DFT results

| Crystal | Symmetry | Case | Method | Remark | Result | experiment |
|---|---|---|---|---|---|---|
| Y on InAlAs2(110) | - | - | r2SCAN | - | interfacial energy γ -2.82 J m-2 | - |
| rhombohedral Ag₃Pd₃Te₈ | R-3m, no. 166 | - | r²SCAN+rVV10 | - | occupation n_5p per Te atom 4.3; Te 5p-band center vs. E_F (occupied states) -3.20 eV | - |
| thortveitite-type indium disilicate | - | Mg incorporated on the In sublattice (Mg_In) | r²SCAN with HSE06 band edges | further charges may be stable | E_ZPL (electron capture, initial charge 0) 3.06 eV; Franck-Condon shift d_FC for capture of an electron by a center of charge 0 1.31 eV; average phonon energy ⟨ħω⟩ for electron trapping at a defect of charge 0 71 meV; lower bound on the electron–phonon coupling strength (Huang–Rhys S) for electron capture at defect charge 0 18.4; classical CC-diagram barrier to nonradiative electron trapping by a defect of charge 0 0.58 eV; peak photon energy emitted if electron capture by the 0 charge state is radiative 1.75 eV | - |
| InTeS | P21/c | - | r²SCAN+rVV10 | - | G 16.1 GPa; E-modulus 42.1 GPa; Poisson's ratio (μ) 0.31; density 5.50 g/cm3; bulk modulus −V(∂P/∂V) 35.9 GPa; universal anisotropy index (5G_V/G_R + K_V/K_R − 6) 2.4 | - |
| Ti₃Pt on Ge (111) | - | - | r2SCAN | - | interfacial energy γ 0.29 J m-2 | - |
| tetragonal MgGa₂GeP₄ | I-4, no. 82 | - | DD-r²SCANH with spin-orbit coupling | - | smallest vertical gap relative to the band gap E_g, both from DD-r2SCANH 0.11 eV | - |
| ullmannite-type BiIrTe | - | - | r2SCAN | - | E above hull 0.0 meV per atom; energy of cohesion 4.18 eV per atom; density 12.4 g/cm3; spin-orbit-corrected formation energy per atom -0.232 eV per atom | BiIrTe (pyrite type, Pa-3): density = 12.79 g/cm³ (298 K, X-ray density) |
| monoclinic NH₄VO₂(SO₄)·3H₂O | P2₁, no. 4 | hole carriers | HSE06+SOC | The holes are so heavy that they may hop rather than move in bands, which the calculation assumes | maximum S²σ/τ at 300 K 2.0 ×10¹⁰ W/(m K² s); maximum S²σ/τ at 600 K 1.6 ×10¹⁰ W/(m K² s); maximum S²σ/τ at 900 K 1.8 ×10¹⁰ W/(m K² s) | - |
| triclinic ZnGa₂TeS₃ | P1, no. 1 | - | r2SCAN | - | dimensionless Fröhlich coupling strength for electrons 0.498; conduction-band polaron binding energy 18 meV; electron-polaron mass m_pol 0.25 m0; hole Fröhlich coupling constant 0.974; hole polaron binding energy 35 meV; effective LO phonon energy ħω_LO 36 meV | - |
| tetragonal Ga₂SbBi | P-4m2, no. 115 | lattice parameters set to In₂SbBi values | r2SCAN | - | D(E) averaged from about 0.2 eV below to about 0.2 eV above E_F 0.081 states/eV per atom | - |
| clinopyroxene zinc metasilicate | C2/c, no. 15 | N incorporated on the O sublattice (N_O), 8f lattice site located at 0.14, 0.47, 0.47 | r²SCAN with HSE06 band edges | - | (+/0) donor level above the valence band 1.15 eV; (+/0) donor level below the conduction band 4.40 eV; (0/-) acceptor level above the valence band 2.36 eV; (0/-) acceptor level below the conduction band 3.19 eV | - |
| Pd9PtCu2 | P4/mmm | - | r²SCAN+SOC | - | magnetization due to electron spin 0.19 T | - |
| trigonal CsKZrF₆ | P312, no. 149 | - | HSE06 | - | calculated band gap E_g 8.88 eV | - |
| cubic YPd₂Sb | Fm-3m, no. 225 | n-type carriers | HSE06+SOC | - | Seebeck coefficient S at T = 600 K and doping concentration 1e+18 cm⁻³ -13 uV/K; Seebeck coefficient S at T = 600 K and doping concentration 1e+19 cm⁻³ -13 uV/K; Seebeck coefficient S at T = 600 K and doping concentration 1e+20 cm⁻³ -13 uV/K; Seebeck coefficient S at T = 600 K and doping concentration 1e+21 cm⁻³ -14 uV/K | - |
| HgI₂/PtSTe vdW heterojunction | - | - | HSE06 with r²SCAN's spin-orbit shift | - | calculated bandgap of the bottom layer 1.23 eV; calculated bandgap of the top layer 2.56 eV | - |
| monoclinic NaFe₂I₈ | C2/m, no. 12 | - | r²SCAN+U+rVV10 | - | formation energy -0.38 eV per atom | - |
| trigonal Ta₂NbSe₂S₄ | P3m1, no. 156 | - | r²SCAN+rVV10 | - | density of states at the Fermi energy 0.41 per eV per atom | - |
| AuGaSe2 | P42/m | - | r²SCAN and r²SCAN+rVV10 | - | frequency of the highest polar LO mode 263 cm⁻¹ | - |
| tetragonal SrAu₂InAl | I-4m2, no. 119 | - | r2SCAN | - | first-neighbor distance r(Au–Al) 2.71 angstrom; first-neighbor distance r(Au–In) 2.71 angstrom; first-neighbor distance r(Sr–Au) 3.43 angstrom | - |
| monoclinic C₁₀H₁₂N₂O₆S₂ | P2₁/c, no. 14 | - | HSE06 | - | calculated smallest direct gap 3.59 eV; calculated E_gap with SO coupling 3.59 eV | - |
| CaCu2GeS4 | I-42m | - | PET-OMat-S+D3(BJ) (machine-learned potential) | - | mean atomic volume 19.7 A^3/atom | - |
| monoclinic Te₃SeO₈ | C2, no. 5 | pressure: 8 GPa | PBEsol | - | lowest Γ-point phonon frequency excluding acoustic modes (imaginary reported as negative) 63.47 cm⁻¹ | - |
| monoclinic Co₂Al₉ | P2₁/c, no. 14 | - | r2SCAN | - | ħΩ_p 3.2 eV; rms electron speed at E_F 0.48 ×10⁶ m/s; Allen–Dynes logarithmically averaged phonon energy 26 meV; Allen–Dynes root-mean-square phonon frequency ω_2 30 meV; product λ⟨ω²⟩ of electron-phonon coupling strength and mean-square phonon energy 250 meV²; median phonon energy weighted by α²F(ω)/ω 28 meV | - |
| monoclinic Na₃CeNp₂Se₆ | C2/m, no. 12 | - | r²SCAN+rVV10 | - | calculated band gap E_g 0.67 eV | - |
| rhombohedral CaLaNS | R3m, no. 160 | - | r2SCAN | - | mean atomic volume 20.8 A^3/atom | - |
| MnB2 | Pmmn | - | r2SCAN | - | formation energy -0.25 eV per atom | MnB2 (P6/mmm): formation enthalpy = -94.2 kJ/mol (298 K) |
| Pt (100) (Fm-3m)/Ta₃N₅ (023) (Cmcm) stack | - | - | r²SCAN+rVV10 with HSE06 band edges | this method failed a lab check: a barrier's change between two metals on one substrate | electron injection barrier 0.746 eV; hole injection barrier 1.49 eV | - |
| Ta3ZnN | Cmcm | - | r2SCAN | - | B_0 244 GPa | - |
| NbIrCo2 | Ama2 | - | SevenNet-0 (machine-learned potential) | - | mean atomic volume 13.2 A^3/atom | - |
| monoclinic Ca₃La₃AlGa₂Si₃ | C2, no. 5 | - | HSE06 | - | D(E) averaged from about 0.4 eV below to about 0.4 eV above E_F 0.383 states/eV per atom; mixing energy relative to CaLaGaSi and CaLaAlSi in the Amm2 structure 0.758 meV per atom | - |
| La2AgGa10 | I4/mmm | - | r2SCAN | - | 11 component of the elastic stiffness tensor in Voigt notation 99.5 GPa; 12 component of the elastic stiffness tensor in Voigt notation 71.1 GPa; 13 component of the elastic stiffness tensor in Voigt notation 49.8 GPa; 33 component of the elastic stiffness tensor in Voigt notation 139 GPa; 44 component of the elastic stiffness tensor in Voigt notation 49.8 GPa; 66 component of the elastic stiffness tensor in Voigt notation 34.1 GPa | - |
| rhombohedral calcium nitride chloride | R-3m, no. 166 | T = 300 K | r2SCAN | - | median mean free path of heat carriers 14 nm; median velocity of the phonons responsible for heat conduction 3.3 km s⁻¹; median τ_ph (heat carriers) 4.3 ps | - |